DFT results

## SrRuSn2 (space group Cmcm)
r²SCAN results
net moment: 0.00 μB per atom